orthorhombic FeRe (Pmma, No. 51) by PBEsol+DMFT → γ 6.026 mJ/(mol K²)
tetragonal ZnPt₃V₂ (P4/mmm, No. 123), +1.5% uniaxial strain along [001] by PBEsol+DMFT → γ 11.646 mJ/(mol K²)
Sm2Rh6BC (Fm-3m) by PBEsol+DMFT → γ 18.53 mJ/(mol K²)
cubic CoN (cobalt mononitride) (F4̄3m, No. 216), -3% uniaxial strain along [110] by PBEsol+DMFT → γ 5.080 mJ/(mol K²)
monoclinic CuBrCl (P2₁/m, No. 11), on the lattice of AgBrCl by PBEsol+DMFT → γ 6.291 mJ/(mol K²)
orthorhombic CoMgAs (110) surface (Pnma, No. 62), 5.0 Å film by PBEsol+DMFT → γ 20.982 mJ/(mol K²)
tetragonal Cu₈Ru (I4/mmm, No. 139), on the lattice of RuNi8 by PBEsol+DMFT → γ 15.750 mJ/(mol K²)
orthorhombic Ni₄Au (Immm, No. 71) by PBEsol+DMFT → γ 117.00 mJ/(mol K²)
orthorhombic RuTa₃ (Cmcm, No. 63) by PBEsol+DMFT → γ 4.136 mJ/(mol K²)
trigonal Li₃NiBa₂Si₂ (P3m1, No. 156) by PBEsol+DMFT → γ 10.008 mJ/(mol K²)
TiHfIr2 (P4/mmm), on the lattice of ScHfIr2 by PBEsol+DMFT → γ 9.720 mJ/(mol K²)
TaZr2TiN4 (Cmmm) by PBEsol+DMFT → γ 8.544 mJ/(mol K²)
tetragonal Cu₂Gd₂S₅ (P4₂/m, No. 84) by PBEsol+DMFT → γ 7.605 mJ/(mol K²)
orthorhombic Ti₂WVSi₄ (Pmm2, No. 25) by PBEsol+DMFT → γ 13.200 mJ/(mol K²)
cubic InFeMnV (F4̄3m, No. 216) by PBEsol+DMFT → γ 30.528 mJ/(mol K²)
orthorhombic Ni₄PdCo₂Pt (Pmmm, No. 47) by PBEsol+DMFT → γ 191.52 mJ/(mol K²)